Computed values

Formula; Space group; Case; Functional; Remark; Result
Ti₃SnO₈; P2; -; r²SCAN; -; "Kurtz–Perry effective second-harmonic generation coefficient dKP 4.56 pm/V; maximum second-order NLO coefficient d for co-polarized fundamental and SH waves 7.60 pm/V; Miller's delta 0.039 pm/V"
CaPd₂Al₉; I4₁/amd; -; r²SCAN; -; bulk elastic modulus 96 GPa
La3SbO3; C2/m; at 600 K; r²SCAN; -; "frequency at 50% cumulative lattice thermal conductivity for 100 nm grains 52 cm^-1; frequency at 90% cumulative lattice thermal conductivity for 100 nm grains 152 cm^-1"
Sr₂Pd₃AgBi₄; P4̄m2; neutral Pd vacancy (5-fold site), 30-atom supercell; r²SCAN; -; mean density of states in a window of roughly ±0.4 eV centred on EF 0.450 states/eV per atom
Ir3Co5; Pmm2; -; PBEsol+DMFT; -; "largest paramagnetic-state d-shell local moment at long times 0.918 μ_B; maximum short-time (τ = 0) d-shell moment 1.670 μ_B; quasiparticle mass renormalisation 1.842"
Ca₂AlF₈; C2/m; -; r²SCAN; -; "main component Vzz of the EFG tensor at Ca -1.77 ×10²¹ V/m²; electric field gradient asymmetry η at the calcium nucleus 0.33; absolute value of the nuclear quadrupole coupling constant of calcium 1.74 MHz; highest nuclear quadrupole resonance frequency of calcium 0.370 MHz; main component Vzz of the EFG tensor at Al 1.69 ×10²¹ V/m²; electric field gradient asymmetry η at the aluminum nucleus 0.13"
RuCuZn₃; Cmcm; -; r²SCAN; -; "main component Vzz of the EFG tensor at Cu 1.70 ×10²¹ V/m²; electric field gradient asymmetry η at the copper nucleus 0.09; absolute value of the nuclear quadrupole coupling constant of copper 9.06 MHz; highest nuclear quadrupole resonance frequency of copper 4.54 MHz"
CsAg₃Se₂; C2/m; -; DD-r2SCANH with spin-orbit coupling; -; calculated Eg 1.20 eV
KAlSe₂O₈; C2/m; -; r2SCAN+D3(BJ); -; "average high-frequency dielectric constant 2.604; orientationally averaged refractive index in the long-wavelength limit 1.614"
FeBON; P4/nmm; -; r²SCAN; -; "reflectance (λ = 450 nm) 25 %; reflectance (λ = 550 nm) 27 %; reflectance (λ = 633 nm) 35 %; reflectance (λ = 650 nm) 37 %"
Ba2Zn3Ga5; P-4m2; -; r²SCAN; -; "real permittivity ε′ at 633 nm -5.2; imaginary part of the relative permittivity at 633 nm 22"
Sc₄In₂O₉; P3̄c1; negative charge carriers (e⁻); r2SCAN + SOC; -; "thermopower at 600 K for a doping level of 1e+18 cm⁻³ -510 μV K⁻¹; thermopower at 600 K for a doping level of 1e+19 cm⁻³ -316 μV K⁻¹; thermopower at 600 K for a doping level of 1e+20 cm⁻³ -149 μV K⁻¹"
(230)-oriented Sc₂BiTe surface; Pbcm; -; r2SCAN+rVV10; -; surface energy σ 1.00 J m-2
Pb₅HgSe₄Te₂; P6̄m2; -; r²SCAN; doubtful: the gap is so narrow that the bands may be crossed or inverted; calculated Eg 0.07 eV
Ag₃SbF₈; C222; -; r2SCAN+rVV10; -; energy spacing of the two uppermost valence bands 0.21 eV
Cr₂XeF₁₀; P1̄; -; HSE06; -; calculated electronic band gap of a single layer 2.67 eV
Zr₆MnSi₂; P6̄2m; -; r²SCAN; -; "hyperbolic window width 0.00 eV; interband ε2 averaged over 800–2500 nm 47"
Sr₅Zn₂Ga₅; C2/m; -; r²SCAN; -; "average volume of strontium atoms by Bader partitioning 21.8 Å³; average volume of zinc atoms by Bader partitioning 24.8 Å³; average volume of gallium atoms by Bader partitioning 36.0 Å³"
YAgGa₃; I4mm; -; r²SCAN; -; "imaginary dielectric function ε2 (interband only) at 0.5 eV 15; imaginary dielectric function ε2 (interband only) at 0.75 eV 39; imaginary dielectric function ε2 (interband only) at 1 eV 59; imaginary dielectric function ε2 (interband only) at 1.25 eV 26; imaginary dielectric function ε2 (interband only) at 1.5 eV 30; imaginary dielectric function ε2 (interband only) at 2 eV 35"
La₃AsP₂; I4/mmm; -; r2SCAN+rVV10; -; density of states at the Fermi energy 0.019 per eV per atom
gallium niobate; F4̄3m; -; WC; -; lowest ω_opt(Γ) (< 0 if imaginary) -43.36 cm^-1
Ca₂LaAg₃; P4/mmm; -; r²SCAN; metallic, and in good metals electrons carry most of the heat; "Pugh ratio (K/G) 2.58; vl 3.34 km/s; vt 1.69 km/s; average sound velocity 1.89 km/s; Debye temperature (ΘD) 191 K; minimum lattice thermal conductivity 0.43 W/mK"
Nb₂RuTe₄; C2/m; -; r²SCAN; -; "Drude plasma frequency 2.13 eV; √⟨v_F²⟩ 3.27 ×10⁵ m/s; figure of merit ρ0λ 37.6 ×10⁻¹⁶ Ω m²; lowest plasma frequency ωp 2.00 eV; maximum plasma energy ħω_p 2.25 eV; ρ × λ (best axis) 35.7 ×10⁻¹⁶ Ω m²"
Al₄(P₂S₆)₃; C2; -; r2SCAN+rVV10; -; net magnetic moment μ 0.00 Bohr magnetons per atom